DFT results

crystal & symmetry & experiment & functional & vibrational contribution to the entropy at 50 K [J/(mol K)] & vibrational contribution to the entropy at 100 K [J/(mol K)] & vibrational contribution to the entropy at 200 K [J/(mol K)] & vibrational contribution to the entropy at 298 K [J/(mol K)] & vibrational contribution to the entropy at 600 K [J/(mol K)] & vibrational contribution to the entropy at 1000 K [J/(mol K)] \\
\hline
In$_3$GaO$_6$ & R$\bar{3}$ & - & r²SCAN & 11 & 45 & 125 & 196 & 348 & 470 \\
Ag$_2$C$_2$O$_5$ & P1 & - & r²SCAN & 40.5 & 93.6 & 169.2 & 224.1 & 342.0 & 442.8 \\
BP3N6 & P21/c & - & r²SCAN & 1 & 9 & 42 & 81 & 194 & 303 \\
BaZn$_2$Sn$_2$ & P4/nmm & - & r²SCAN & 37.5 & 97.0 & 174.5 & 222.5 & 308.5 & 372.0 \\
kutnohorite CaMn(CO$_3$)$_2$ & - & - & r2SCAN+U & 11 & 45 & 117 & 174 & 303 & 415 \\
Zn2PtO4 & P4322 & - & r²SCAN & 8.4 & 33.6 & 88.2 & 136.5 & 241.5 & 326.2 \\
hexagonal barium dichloride (BaCl2) & - & BaCl2 (orthorhombic, Pnma): standard entropy = 124 J/(mol K) & r2SCAN+rVV10 & 18.3 & 49.2 & 93.3 & 121.8 & 173.1 & 210.9 \\
AuGaSe2 & P42/m & - & r2SCAN+rVV10 & 36.4 & 75.2 & 131.2 & 168.0 & 236.0 & 286.8 \\
Y2PtN2 & I4/mmm & - & r²SCAN & 11.5 & 38.5 & 88.0 & 126.5 & 205.5 & 267.0 \\
PtSnS & Pca21 & - & r²SCAN & 8.7 & 29.7 & 67.5 & 93.9 & 144.0 & 181.8 \\
actinium oxybromide (AcOBr) & P4/nmm & - & r²SCAN & 15.0 & 40.8 & 78.9 & 105.0 & 154.8 & 192.6 \\
Li6Sr3Ta2O11 & Pmma & - & r²SCAN & 24 & 97 & 268 & 420 & 750 & 1019 \\